Simulation summary

orthorhombic KNaTe (Pnma), potassium antisite on the sodium site by r²SCAN+rVV10 with HSE06 band edges -> no. of unpaired electrons for defect charge +1 1, no. of unpaired electrons for defect charge 0 0.00